According to r2SCAN, tetragonal Ca2InSn (P4/mmm) has a distance to the convex hull of 60 meV per atom, an E_coh per atom of 3.09 eV/atom, a DOS(E_F) of 0.31 per eV per atom, an unenhanced Sommerfeld coefficient γ of 2.96 mJ/(mol K²), a theoretical density of 4.70 g/cm3 and a formation energy E_f calculated with spin–orbit coupling (SOC) of -0.640 eV/atom.
At the r2SCAN level, orthorhombic LaPdGa2Ge (Imm2) shows a distance to the convex hull of 13 meV per atom, an E_coh per atom of 4.29 eV/atom, a DOS(E_F) of 0.24 per eV per atom, an unenhanced Sommerfeld coefficient γ of 2.80 mJ/(mol K²) and a theoretical density of 7.76 g/cm3.
According to r2SCAN, rhombohedral Ca3Ni8Cu (R-3m) has a distance to the convex hull of 3 meV per atom, an E_coh per atom of 4.06 eV/atom, a DOS(E_F) of 0.67 per eV per atom, an unenhanced Sommerfeld coefficient γ of 19.0 mJ/(mol K²) and a theoretical density of 6.30 g/cm3.
At the r2SCAN+rVV10 level, tetragonal Ba4AsSe3 (I4/mmm) shows a distance to the convex hull of 106 meV per atom, an E_coh per atom of 4.53 eV/atom, a DOS(E_F) of 0.27 per eV per atom, an unenhanced Sommerfeld coefficient γ of 5.04 mJ/(mol K²) and a theoretical density of 4.92 g/cm3.
At the r2SCAN level, monoclinic WAl4 (Cm) shows a distance to the convex hull of 34 meV per atom, an E_coh per atom of 4.62 eV/atom, a DOS(E_F) of 0.33 per eV per atom, an unenhanced Sommerfeld coefficient γ of 3.90 mJ/(mol K²), a theoretical density of 6.12 g/cm3 and a formation energy E_f calculated with spin–orbit coupling (SOC) of -0.143 eV/atom. In experiments on it, the density is 6.04 g/cm³ (X-ray).
At the r2SCAN level, tetragonal BaMgInSn2 (I-4m2) shows a distance to the convex hull of 21 meV per atom, an E_coh per atom of 3.04 eV/atom, a DOS(E_F) of 0.37 per eV per atom, an unenhanced Sommerfeld coefficient γ of 4.35 mJ/(mol K²), a theoretical density of 5.62 g/cm3 and a formation energy E_f calculated with spin–orbit coupling (SOC) of -0.505 eV/atom.
At the r2SCAN level, monoclinic Ba2ZnF7 (C2/c) shows a distance to the convex hull of 86 meV per atom, an E_coh per atom of 4.40 eV/atom, a DOS(E_F) of 0.66 per eV per atom, an unenhanced Sommerfeld coefficient γ of 15.6 mJ/(mol K²) and a theoretical density of 5.00 g/cm3.
According to r2SCAN, tetragonal Co4Ir5 (I4/mmm) has a distance to the convex hull of 86 meV per atom, an E_coh per atom of 5.97 eV/atom, a DOS(E_F) of 1.05 per eV per atom, an unenhanced Sommerfeld coefficient γ of 22.32 mJ/(mol K²), a theoretical density of 17.02 g/cm3 and a formation energy E_f calculated with spin–orbit coupling (SOC) of 0.076 eV/atom.
At the r2SCAN level, tetragonal Ca2Pt3AuGa4 (P-4m2) shows a distance to the convex hull of 16 meV per atom, an E_coh per atom of 4.45 eV/atom, a DOS(E_F) of 0.47 per eV per atom, an unenhanced Sommerfeld coefficient γ of 11.1 mJ/(mol K²), a theoretical density of 9.87 g/cm3 and a formation energy E_f calculated with spin–orbit coupling (SOC) of -0.841 eV/atom.
According to r2SCAN, tetragonal BaAl2Si2 (I4/mmm) has a distance to the convex hull of 130 meV per atom, an E_coh per atom of 3.95 eV/atom, a DOS(E_F) of 0.29 per eV per atom, an unenhanced Sommerfeld coefficient γ of 3.45 mJ/(mol K²) and a theoretical density of 3.68 g/cm3.
According to r2SCAN, BaCo4Sn6 (I-42m) has a distance to the convex hull of 142 meV per atom, an E_coh per atom of 3.73 eV/atom, a DOS(E_F) of 0.29 per eV per atom, an unenhanced Sommerfeld coefficient γ of 7.6 mJ/(mol K²), a theoretical density of 8.22 g/cm3 and a formation energy E_f calculated with spin–orbit coupling (SOC) of -0.048 eV/atom.
At the r2SCAN level, BaPd3Al5 (Cmcm) shows a distance to the convex hull of 22 meV per atom, an E_coh per atom of 4.30 eV/atom, a DOS(E_F) of 0.41 per eV per atom, an unenhanced Sommerfeld coefficient γ of 8.73 mJ/(mol K²) and a theoretical density of 5.62 g/cm3.
According to r2SCAN, rhombohedral La2ScNi9 (R-3m) has a distance to the convex hull of 53 meV per atom, an E_coh per atom of 4.74 eV/atom, a DOS(E_F) of 0.66 per eV per atom, an unenhanced Sommerfeld coefficient γ of 18.6 mJ/(mol K²) and a theoretical density of 8.19 g/cm3.
At the r2SCAN level, tetragonal Mn3Pd4Ge (I4/mmm) shows a distance to the convex hull of 37 meV per atom, an E_coh per atom of 4.22 eV/atom, a DOS(E_F) of 0.31 per eV per atom, an unenhanced Sommerfeld coefficient γ of 5.84 mJ/(mol K²) and a theoretical density of 9.31 g/cm3.
At the r2SCAN level, Pd2Pt3Ag (P-3m1) shows a distance to the convex hull of 11 meV per atom, an E_coh per atom of 4.73 eV/atom, a DOS(E_F) of 1.30 per eV per atom, an unenhanced Sommerfeld coefficient γ of 18.36 mJ/(mol K²), a theoretical density of 16.27 g/cm3 and a formation energy E_f calculated with spin–orbit coupling (SOC) of -0.041 eV/atom.
At the r2SCAN level, tetragonal Y2Ir3CuSi4 (P-4m2) shows a distance to the convex hull of 68 meV per atom, an E_coh per atom of 6.19 eV/atom, a DOS(E_F) of 0.44 per eV per atom, an unenhanced Sommerfeld coefficient γ of 10.3 mJ/(mol K²), a theoretical density of 9.36 g/cm3 and a formation energy E_f calculated with spin–orbit coupling (SOC) of -0.966 eV/atom.
According to r2SCAN, rhombohedral Li6HgSn (R-3m) has a distance to the convex hull of 11 meV per atom, an E_coh per atom of 2.01 eV/atom, a DOS(E_F) of 0.32 per eV per atom, an unenhanced Sommerfeld coefficient γ of 6.08 mJ/(mol K²), a theoretical density of 4.27 g/cm3 and a formation energy E_f calculated with spin–orbit coupling (SOC) of -0.379 eV/atom.
According to r2SCAN, cubic HfCo4In (F-43m) has a distance to the convex hull of 39 meV per atom, an E_coh per atom of 4.77 eV/atom, a DOS(E_F) of 1.40 per eV per atom, an unenhanced Sommerfeld coefficient γ of 19.74 mJ/(mol K²), a theoretical density of 10.62 g/cm3 and a formation energy E_f calculated with spin–orbit coupling (SOC) of -0.165 eV/atom.
According to r2SCAN, orthorhombic La4Rh8P9 (Cmcm) has a distance to the convex hull of 0.0 meV per atom, an E_coh per atom of 5.49 eV/atom, a DOS(E_F) of 0.40 per eV per atom, an unenhanced Sommerfeld coefficient γ of 19.7 mJ/(mol K²) and a theoretical density of 7.65 g/cm3.
At the r2SCAN level, tetragonal Pd15In4Bi (P4/mmm) shows a distance to the convex hull of 21 meV per atom, an E_coh per atom of 4.10 eV/atom, a DOS(E_F) of 0.62 per eV per atom, an unenhanced Sommerfeld coefficient γ of 29.4 mJ/(mol K²), a theoretical density of 11.59 g/cm3 and a formation energy E_f calculated with spin–orbit coupling (SOC) of -0.422 eV/atom.
According to r2SCAN, orthorhombic Ce2OsN3 (Immm) has a distance to the convex hull of 0.0 meV per atom, an E_coh per atom of 6.34 eV/atom, a DOS(E_F) of 0.59 per eV per atom, an unenhanced Sommerfeld coefficient γ of 8.40 mJ/(mol K²), a theoretical density of 10.09 g/cm3 and a formation energy E_f calculated with spin–orbit coupling (SOC) of -1.272 eV/atom.
At the r2SCAN level, BaRu3O9 (P21/m) shows a distance to the convex hull of 89 meV per atom, an E_coh per atom of 4.92 eV/atom, a DOS(E_F) of 0.36 per eV per atom, an unenhanced Sommerfeld coefficient γ of 10.9 mJ/(mol K²) and a theoretical density of 5.82 g/cm3.
According to r2SCAN, monoclinic Ba2UBe2As4 (C2/m) has a distance to the convex hull of 14 meV per atom, an E_coh per atom of 4.17 eV/atom, a DOS(E_F) of 0.27 per eV per atom, an unenhanced Sommerfeld coefficient γ of 5.67 mJ/(mol K²), a theoretical density of 6.20 g/cm3 and a formation energy E_f calculated with spin–orbit coupling (SOC) of -0.992 eV/atom.
According to r2SCAN, SrPt2Al (Pnma) has a distance to the convex hull of 41 meV per atom, an E_coh per atom of 5.20 eV/atom, a DOS(E_F) of 0.31 per eV per atom, an unenhanced Sommerfeld coefficient γ of 2.92 mJ/(mol K²), a theoretical density of 9.87 g/cm3 and a formation energy E_f calculated with spin–orbit coupling (SOC) of -0.965 eV/atom.